{"formula": "CrTcOF5·4H2O", "sg": "#4", "xc": "r²SCAN+U+rVV10", "unit cell volume (Z = 2) [Å³]": 343.6}
{"formula": "HfSi5N8", "sg": "#82", "xc": "LDA", "unit cell volume [Å³]": 289.0, "number of formula units Z": 2, "volume per atom [Å³]": 10.32}